First-principles data

crystal; symmetry; system; functional; result
Ag1 Al8 Ni1 Pt2; P2/m, No. 10; -; EAM (force field); lowest optical phonon at the zone centre (negative if imaginary) 66.50 cm⁻¹
Ge2 Ta1 W2 Zr1; P4mm, No. 99; constrained to the ZrTaV2Ge2 lattice; r²SCAN; lowest optical phonon at the zone centre (negative if imaginary) 98.66 cm⁻¹
Ga2 N1 P1; R3m, No. 160; (0001)-plane biaxial strain: +1.5%; r²SCAN; lowest optical phonon at the zone centre (negative if imaginary) 71.79 cm⁻¹
F6 Ga1 In1 Mn1; P312, No. 149; (0001)-plane biaxial strain: +3%; HSE06; lowest optical phonon at the zone centre (negative if imaginary) 44.76 cm⁻¹
Al4 Ni1 Rh1 Ru2; P4mm, No. 99; -; PET-OMat-S (machine-learned potential); lowest optical phonon at the zone centre (negative if imaginary) 94.65 cm⁻¹
ScPtPd2; P4/mmm; at 15 GPa; HSE06; lowest optical phonon at the zone centre (negative if imaginary) 144.6 cm⁻¹
Al2 O8 Pb1 Si2; P-3, No. 147; -; PBEsol; "lowest optical phonon at the zone centre (negative if imaginary) 67.39 cm⁻¹; mean electronic relative permittivity 3.071; long-wavelength refractive index (mean over directions) 1.752; birefringence (extraordinary less ordinary index) 0.009"
Heusler TaRu2Al; Fm-3m, No. 225; -; HSE06; lowest optical phonon at the zone centre (negative if imaginary) 183.3 cm⁻¹